Simulation summary

monoclinic BiSrO3 (#12)
functional: DFT-HSE06
theoretical band-gap energy: 1.06 eV